Calculated properties

[AMSET without the carriers' screening of phonons (r²SCAN's bands fitted to HSE06's, with spin-orbit coupling)] In4S3 (Pnnm), temperature: 300, bands: hse06, carriers: electrons, doping: 19: electron mobility at 300 K (AMSET) = 100 cm² V⁻¹ s⁻¹, AMSET electron mobility along the second-best axis at 300 K = 103 cm² V⁻¹ s⁻¹, Fröhlich scattering fraction for electrons in the impurity-free crystal at 300 K = 99 %, polar optical phonon scattering rate of electrons in the pure crystal at 300 K = 70.0 per ps, electron mobility at n = 10¹⁹ cm⁻³ and 300 K (AMSET) = 92 cm² V⁻¹ s⁻¹, electrical conductivity at an electron concentration of 10¹⁹ cm⁻³ and 300 K (AMSET) = 147 S/cm